DFT results

CdO (P63/m), (10-10)-oriented surface, film 12.3 angstroms in thickness by PBEsol => surface electron affinity 5.07 eV
double perovskite Ba2LuSbO6, (110)-oriented surface, terminated by 2 O, with Ba2LuSbO2 beneath, from the bulk band edges by HSE06 => surface electron affinity 1.50 eV
CaV3O8 (C2/m), (110)-oriented surface, film 14.0 angstroms in thickness by vdW-DF2 => surface electron affinity 5.20 eV
Nb2RuPtSn2 (I-42d), (101)-oriented surface, terminated by a half layer of Pt, with NbSn and Pt beneath, from the bulk band edges by HSE06 => surface electron affinity 3.72 eV
SnMgSSe, two-dimensional (2D) nanosheet, +0.75% equibiaxial in-plane strain by WC (remark: doubtful) => electron affinity 4.36 eV
Zn3Mo2O9 (P21/m), (001) surface, ending in O over O and Mo, from the bulk band edges by HSE06 => surface electron affinity 4.52 eV
VPt2SSe5, sheet by GAM (remark: doubtful) => electron affinity 4.78 eV
In5N2PAs2 (Imm2), (100)-oriented surface, film 5.9 angstroms in thickness by HSE06 => surface electron affinity 4.19 eV
Ag3SbO4 (P4122), (100)-oriented surface, Ag-terminated, with 2 O beneath, from the bulk band edges by HSE06 => surface electron affinity 5.07 eV
SrTm2O4 (Pnma), (100) surface, ending in half a plane of Sr over O, from the bulk band edges by HSE06 (remark: 4f levels left out) => surface electron affinity -1.11 eV
Nb2Ru3Ge2 (R3m), (10-11)-oriented surface, Nb-terminated, with Ru, Ge, Ru, Nb and Ru beneath, from the bulk band edges by r2SCAN => surface electron affinity 3.17 eV
Ba2Al6O11 (Pnnm), (001)-oriented surface, terminated by 2 O (out of AlO4), with 2 Al beneath, from the bulk band edges by r2SCAN => surface electron affinity 1.48 eV